Simulation summary

A V_N center in calcium magnesium nitride (P-3m1, no. 164) was studied in DD-RSH-CAM, where its (+3/+2) thermodynamic transition level above the valence band edge equals 0.36 eV, its (+3/+2) thermodynamic transition level below the conduction band edge equals 3.31 eV, its (+2/+1) thermodynamic transition level above the valence band edge equals 1.16 eV, its (+2/+1) thermodynamic transition level below the conduction band edge equals 2.52 eV, its (+1/0) thermodynamic transition level above the valence band edge equals 3.66 eV and its (+1/0) thermodynamic transition level below the conduction band edge equals 0.02 eV.